First-principles data

hybrid DFT (HSE06) run on Sn2Se3 (Pnma) finished: calculated bandgap = 0.65 eV
r²SCAN+rVV10 run on triclinic C9H6Br2Cl2N4O2 (P-1) finished: V/N = 12.4 A^3/atom
r²SCAN+rVV10 run on monoclinic ordered GeS1.5Se0.5 (Pm), +1% biaxial strain parallel to (100) finished: a = 5.935 Å, b lattice parameter = 3.497 Å, lattice constant c = 6.042 Å, D_calc = 4.243 g/cm^3, ⟨dNN⟩ = 2.436 Å, shortest bond length from Ge to its first coordination sphere = 2.405 Å
DFT (r2SCAN) run on tetragonal Zr4TiNi (P4/mcc) finished: magnetization = 0.10 T, spin polarization at the Fermi level = 22 %
HSE06+D3(BJ) run on triclinic ordered SnS1.5Se0.5 (P-1) finished: calculated bandgap = 1.62 eV
r²SCAN+rVV10 run on monoclinic Ir2VO7 (P2/c) finished: maximum atomic magnetic moment μ_max = 0.25 μ_B, magnetization = 0.00 T, Fermi-level spin polarization magnitude = 0.00 %, energy of the lowest non-ferromagnetic order relative to the ferromagnetic state = -8 meV per magnetic atom
DFT (r2SCAN) run on trigonal Ba3FeTa2O9 (P-3m1), -1.5% biaxial strain parallel to (0001) finished: ε⊥ (normal to the (0001) plane) = 0.947 %
DFT (r2SCAN) run on monoclinic Y4CoBi (C2/c) finished: net magnetic moment μ = 0.00 μB/atom